DFT results

r²SCAN+rVV10 with HSE06 band edges run on Mo0.5W0.5Se2 on WTeSe finished: conduction band offset (top layer relative to the bottom layer) = 0.221 eV
r²SCAN+rVV10 with HSE06 band edges run on ZrSe2 on PtSeTe (remark: unreliable, as it has next to no gap) finished: conduction band offset (top layer relative to the bottom layer) = -1.007 eV
r²SCAN+rVV10 with HSE06 band edges run on MoSe2/HfS2 vdW heterojunction finished: conduction band offset (top layer relative to the bottom layer) = 1.019 eV
r²SCAN+rVV10 with HSE06 band edges run on SnS2 on MoSeS finished: conduction band offset (top layer relative to the bottom layer) = -0.552 eV